DFT results

compound & space group & theory & result \\
\hline
Cr1 F6 Mg1 Tl1 & Ima2 & r²SCAN+U & field gradient Vzz (Tl) 5.40 ×10²¹ V/m²; field gradient's asymmetry (Tl) 0.12; field gradient Vzz (Mg) -0.72 ×10²¹ V/m²; field gradient's asymmetry (Mg) 0.07; quadrupole coupling size (Mg) 3.45 MHz; highest NQR line (Mg) 1.03 MHz \\
Ag2 Ca4 Zn1 & R$\bar{3}$m & r2SCAN meta-GGA & field gradient Vzz (Ag) 1.38 ×10²¹ V/m²; field gradient's asymmetry (Ag) 0.00; field gradient Vzz (Zn) 1.40 ×10²¹ V/m²; field gradient's asymmetry (Zn) 0.00; quadrupole coupling size (Zn) 4.12 MHz; highest NQR line (Zn) 1.24 MHz \\
Sn1 Te2 Y3 & Immm & r²SCAN+rVV10 & field gradient Vzz (Sn) 3.74 ×10²¹ V/m²; field gradient's asymmetry (Sn) 0.59; field gradient Vzz (Te) -2.76 ×10²¹ V/m²; field gradient's asymmetry (Te) 0.44 \\
La2 Lu1 O7 Sb1 & Imma & r2SCAN meta-GGA & field gradient Vzz (Lu) 21.7 ×10²¹ V/m²; field gradient's asymmetry (Lu) 0.55; quadrupole coupling size (Lu) 1832 MHz; highest NQR line (Lu) 380 MHz; field gradient Vzz (Sb) 11.3 ×10²¹ V/m²; field gradient's asymmetry (Sb) 0.30 \\
Fe1 Ge2 In3 La3 & P$\bar{6}$2m & r2SCAN meta-GGA & field gradient Vzz (La) 5.29 ×10²¹ V/m²; field gradient's asymmetry (La) 0.64; quadrupole coupling size (La) 26.3 MHz; highest NQR line (La) 5.40 MHz; field gradient Vzz (Fe) -3.56 ×10²¹ V/m²; field gradient's asymmetry (Fe) 0.52 \\
bismuth copper oxytelluride & P4/nmm & r2SCAN meta-GGA & field gradient Vzz (Bi) -9.66 ×10²¹ V/m²; field gradient's asymmetry (Bi) 0.00; quadrupole coupling size (Bi) 98.6 MHz; highest NQR line (Bi) 16.4 MHz; field gradient Vzz (Cu) -0.86 ×10²¹ V/m²; field gradient's asymmetry (Cu) 0.00 \\
Ni1 Ru1 Sc4 & P4/mmm & r2SCAN meta-GGA & field gradient Vzz (Ru) 8.71 ×10²¹ V/m²; field gradient's asymmetry (Ru) 0.00; quadrupole coupling size (Ru) 96.9 MHz; highest NQR line (Ru) 29.1 MHz \\
Ca1 Mn1 N4 Nb2 & Cmcm & r2SCAN meta-GGA & field gradient Vzz (Ca) 3.31 ×10²¹ V/m²; field gradient's asymmetry (Ca) 0.34; quadrupole coupling size (Ca) 3.27 MHz; highest NQR line (Ca) 0.692 MHz; field gradient Vzz (Mn) -2.44 ×10²¹ V/m²; field gradient's asymmetry (Mn) 0.22 \\
Br8 Mn1 Pb3 & C222 & r²SCAN+U+rVV10 & field gradient Vzz (Mn) -0.68 ×10²¹ V/m²; field gradient's asymmetry (Mn) 0.08; quadrupole coupling size (Mn) 5.43 MHz; highest NQR line (Mn) 1.63 MHz \\
Al11 Ca1 & I4$_1$/amd & r2SCAN meta-GGA & field gradient Vzz (Ca) 0.40 ×10²¹ V/m²; field gradient's asymmetry (Ca) 0.00; quadrupole coupling size (Ca) 0.393 MHz; highest NQR line (Ca) 0.084 MHz \\
Al2 Ti3 Zn2 & Immm & r2SCAN meta-GGA & field gradient Vzz (Zn) 4.02 ×10²¹ V/m²; field gradient's asymmetry (Zn) 0.17; quadrupole coupling size (Zn) 11.9 MHz; highest NQR line (Zn) 3.53 MHz; field gradient Vzz (Al) 2.37 ×10²¹ V/m²; field gradient's asymmetry (Al) 0.18 \\
Cu5 Pt6 Sc1 & P2/m & r2SCAN meta-GGA & field gradient Vzz (Sc) -1.95 ×10²¹ V/m²; field gradient's asymmetry (Sc) 0.01; quadrupole coupling size (Sc) 10.4 MHz; highest NQR line (Sc) 2.23 MHz \\
Ca1 Cu4 Ge1 & F$\bar{4}$3m & r2SCAN meta-GGA & field gradient Vzz (Ca) 0.00 ×10²¹ V/m²; field gradient Vzz (Cu) -6.07 ×10²¹ V/m²; field gradient's asymmetry (Cu) 0.00; quadrupole coupling size (Cu) 32.3 MHz; highest NQR line (Cu) 16.1 MHz; field gradient Vzz (Ge) 0.00 ×10²¹ V/m² \\
H4 O6 P2 Sr1 & P$\bar{1}$ & r²SCAN+rVV10 & field gradient Vzz (Sr) -5.42 ×10²¹ V/m²; field gradient's asymmetry (Sr) 0.79; quadrupole coupling size (Sr) 40.0 MHz; highest NQR line (Sr) 6.31 MHz \\
YF3 & P63/mmc & r2SCAN meta-GGA & field gradient Vzz (Y) -3.20 ×10²¹ V/m²; field gradient's asymmetry (Y) 0.00 \\
Ac2 Mn1 S6 Sn1 & P2$_1$/c & r2SCAN meta-GGA & field gradient Vzz (Mn) 2.73 ×10²¹ V/m²; field gradient's asymmetry (Mn) 0.04; quadrupole coupling size (Mn) 21.8 MHz; highest NQR line (Mn) 6.54 MHz; field gradient Vzz (Ac) -12.0 ×10²¹ V/m²; field gradient's asymmetry (Ac) 0.51 \\